Simulation summary

Formula, Symmetry, Functional, Result
YRh3Si2 (yttrium rhodium silicide), "P6/mmm, No. 191", PET-OMat-S (machine-learned potential), unit cell volume (6 atoms) 96.71 Å³
Hf5CN4, R-3m, GGA-PBEsol, unit cell volume (hexagonal axes) 347.9 Å³; number of atoms in the cell 30; volume per atom 11.60 Å³
V3WCr, C2/m, r²SCAN, unit cell volume (20 atoms) 267.0 Å³
MoWN2 (molybdenum tungsten nitride), "P-6m2, No. 187", r²SCAN, unit cell volume 46.66 Å³; number of formula units Z 1